Simulation summary

When a cubic FeNi₃(100)/K2NiF4-type Ba₂ZrS₄(001) Schottky contact is calculated with r²SCAN+rVV10 with HSE06 band edges (remark: this method failed a lab check: a barrier's change between two metals on one substrate), the electron barrier is -1.11 eV and the hole barrier is 2.47 eV.

When a cubic HfN(100)/tetragonal BaSrTi₂O₆(100) [perovskite (110)] Schottky contact is calculated with r²SCAN+rVV10 with HSE06 band edges (remark: this method failed a lab check: a barrier's change between two metals on one substrate), the electron barrier is 0.01 eV and the hole barrier is 3.29 eV.

When Pm-3m CoGa(110) on Fm-3m MgO(100) is calculated with r²SCAN+rVV10 with HSE06 band edges (remark: this method failed a lab check: a barrier's change between two metals on one substrate), the electron barrier is 3.85 eV and the hole barrier is 2.84 eV.

When a 3C-Ag(100)/cubic ZnTe(100) Schottky contact is calculated with r²SCAN+rVV10 with HSE06 band edges (remark: this method failed a lab check: a barrier's change between two metals on one substrate), the electron barrier is 1.28 eV and the hole barrier is 0.755 eV.

We ran r²SCAN+rVV10 with HSE06 band edges on a face-centered cubic Al(110)/tetragonal SrMoO₄(112) Schottky contact, lattice match 4 (remark: this method failed a lab check: a barrier's change between two metals on one substrate) and found that its electron barrier is 0.377 eV and its hole barrier is 4.80 eV.

When AuAl₂ in contact with CdS(101̄0) is calculated with r²SCAN with HSE06 band edges (remark: this method failed a lab check: a barrier's change between two contacts on one III–V crystal; this method failed a lab check: a barrier's change between two nitrides or other such compounds on Si or Ge), the electron barrier is -0.02 eV and the hole barrier is 2.19 eV.

When an α-Ti₃SiC₂(0001)/zircon GdVO₄(110) Schottky contact is calculated with r²SCAN+rVV10 with HSE06 band edges (remark: this method failed a lab check: a barrier's change between two metals on one substrate; 4f levels left out), the electron barrier is 0.55 eV and the hole barrier is 3.91 eV.

We ran r²SCAN with HSE06 band edges on Ni on Cd2SeTe(001) (remark: this method failed a lab check: a barrier's change between two contacts on one III–V crystal; this method failed a lab check: a barrier's change between two nitrides or other such compounds on Si or Ge) and found that its electron barrier is 0.22 eV and its hole barrier is 0.87 eV.

We ran HSE06 on Sn_Si at the C49-TiSi₂(131)/Si(111) interface (at a coverage of 1.3 × 10¹⁴ atoms cm⁻²) (remark: a nearly equal site gives another shift; an idealized interface; the same calculation in r2SCAN failed its lab check) and found that its electron barrier is 0.68 eV and its hole barrier is 0.47 eV.

We ran r²SCAN+rVV10 with HSE06 band edges on a L12 ThRh₃(110)/cubic TiNiSn(110) Schottky contact (remark: this method failed a lab check: a barrier's change between two metals on one substrate) and found that its electron barrier is 0.25 eV and its hole barrier is 0.35 eV.

We ran r²SCAN+rVV10 with HSE06 band edges on a cubic LuMg(100)/tetragonal BaWO₄(001) Schottky contact (remark: this method failed a lab check: a barrier's change between two metals on one substrate) and found that its electron barrier is 0.74 eV and its hole barrier is 5.48 eV.

When a hexagonal ScB₂(112̄0)/4H SiC(112̄0) Schottky contact is calculated with r²SCAN+rVV10 with HSE06 band edges (remark: this method failed a lab check: a barrier's change between two metals on one substrate), the electron barrier is 1.28 eV and the hole barrier is 1.86 eV.

We ran r²SCAN with HSE06 band edges on Pd in contact with AlP(110) (remark: this method failed a lab check: a barrier's change between two contacts on one III–V crystal; this method failed a lab check: a barrier's change between two nitrides or other such compounds on Si or Ge) and found that its electron barrier is 0.88 eV and its hole barrier is 1.38 eV.

When NiB in contact with AlGaN₂(101̄0) is calculated with r²SCAN with HSE06 band edges (remark: this method failed its lab check), the electron barrier is 1.62 eV and the hole barrier is 2.56 eV.

We ran r²SCAN+rVV10 with HSE06 band edges on a cubic SrTl(110)/B3 BeTe(110) Schottky contact (remark: this method failed a lab check: a barrier's change between two metals on one substrate) and found that its electron barrier is 1.11 eV and its hole barrier is 1.28 eV.

When a tetragonal Hf₂Si(101)/trigonal SrMg₂As₂(101̄1) Schottky contact is calculated with r²SCAN+rVV10 with HSE06 band edges (remark: this method failed a lab check: a barrier's change between two metals on one substrate), the electron barrier is 0.473 eV and the hole barrier is 1.38 eV.

When Ho in contact with ZnSe(110) is calculated with r²SCAN with HSE06 band edges (remark: this method failed a lab check: a barrier's change between two contacts on one III–V crystal; this method failed a lab check: a barrier's change between two nitrides or other such compounds on Si or Ge; 4f levels left out), the electron barrier is 0.62 eV and the hole barrier is 1.67 eV.

When W in contact with BeTe(110) is calculated with r²SCAN with HSE06 band edges (remark: this method failed a lab check: a barrier's change between two contacts on one III–V crystal; this method failed a lab check: a barrier's change between two nitrides or other such compounds on Si or Ge), the electron barrier is 1.41 eV and the hole barrier is 1.00 eV.

We ran r²SCAN+rVV10 with HSE06 band edges on a rutile-type IrO₂(100)/cubic ZnS(110) Schottky contact (remark: this method failed a lab check: a barrier's change between two metals on one substrate) and found that its electron barrier is 1.96 eV and its hole barrier is 1.44 eV.

We ran r²SCAN+rVV10 with HSE06 band edges on a tetragonal WB(001)/γ-Li₃PO₄(100) Schottky contact (remark: this method failed a lab check: a barrier's change between two metals on one substrate) and found that its electron barrier is 3.34 eV and its hole barrier is 4.62 eV.

We ran r²SCAN+rVV10 with HSE06 band edges on a tetragonal Sr₂Nb₅O₉(001)/cubic Si(100) Schottky contact (remark: this method failed a lab check: a barrier's change between two metals on one substrate) and found that its electron barrier is 0.695 eV and its hole barrier is 0.420 eV.

When a C49 ZrSi₂(010)/hexagonal BeO(101̄0) Schottky contact is calculated with r²SCAN+rVV10 with HSE06 band edges (remark: this method failed a lab check: a barrier's change between two metals on one substrate), the electron barrier is 4.38 eV and the hole barrier is 5.22 eV.